r2SCAN predicts that Cs3YV2O8 (#164) has a net magnetic moment per formula unit of 0.00 μB. HSE06 predicts that CoS (#216) has a net magnetic moment of 0.00 μB/formula unit. r2SCAN predicts that Ce2AsON (#156) has a net moment of 0.00 μB/formula unit. PBE predicts that MoReS3Se (#156) (remark: another spin order may be lower) has a net magnetic moment of 0.52 μB/formula unit. HSE06+D3 gives cinnabar (HgS) a net magnetic moment per formula unit of 0.00 μB. r2SCAN predicts that MnPS3 (#12) has a total spin moment of 0.00 μB per formula unit. MS2 predicts that NaCl-type CeN has a net moment per formula unit of 0.7 μB. r2SCAN gives Fe3Co2Ni (#164) a net moment of 13.32 μB per formula unit. r2SCAN+rVV10 gives KAl2GeAs (#156) a magnetic moment per formula unit of 0.00 μB. r2SCAN gives TiNbVAl (#216) a total magnetic moment of 1.0 μB per formula unit. r2SCAN gives K3PuNb2O9 (P-3m1) a total magnetic moment per formula unit of 0.00 μB. r2SCAN predicts that Pt3In5 (#139) has a net magnetic moment per formula unit of 0.00 μB. r2SCAN predicts that MgZn3Se4 (#215) has a magnetic moment of 0.00 μB per formula unit. r2SCAN gives Ni(OH)2 (#92) a net moment per formula unit of 0.00 μB. HSE06 gives CrSCl (#156) a magnetic moment of 3.0 μB/formula unit. r2SCAN+rVV10 gives K2MgSnS4 (#82) a magnetic moment of 0.00 μB per formula unit. r2SCAN+U predicts that KCu(HSeO3)2Cl (#13) has a net moment per formula unit of 0.00 μB. PBEsol+D3(BJ)+U+SOC gives CsSmS2 (#166) (remark: other calculations of this phase find no net moment) a total magnetic moment of 4.96 μB per formula unit. HSE06+D3 gives GaAl3Te4 (#166) a total spin moment of 0.00 μB per formula unit. PBE gives CoCu (Pmmn) (remark: another spin order may be lower) a magnetic moment per formula unit of 1.52 μB. r2SCANh predicts that Zn3As2 (Cmcm) has a net magnetic moment of 0.00 μB/formula unit. r2SCAN gives Ho8PtCu8Pb7 (#42) (remark: 4f moments left out) a net moment per formula unit of 0.00 μB. PBE predicts that CsPtTl (#194) has a total spin moment of 0.00 μB per formula unit. r2SCAN+U predicts that Mg7NiMn6O14 (#148) has a magnetic moment of 0.00 μB per formula unit.